[DFT-HSE06] amorphous Al–N (50 at.% Al and 50 at.% N), F in an interstitial position (remark: this method failed its lab check in oxides; a learned potential made the glass; the carrier often lies away from the defect): CTL standard deviation across sites, (0/-1), relative to E_VBM = 0.18 eV
[DFT-r2SCAN] orthorhombic CuPSe2 (space group Pnma): unscreened free-carrier plasma energy ħω_p = 1.44 eV, minimum unscreened plasma energy over polarizations = 1.12 eV, lowest plasmon energy ħω_pl = 17.83 eV, solar energy absorption of an opaque layer = 68 %, visible light transmission (VLT) through a 10 nm film = 62 %, hyperbolic bandwidth = 0.00 eV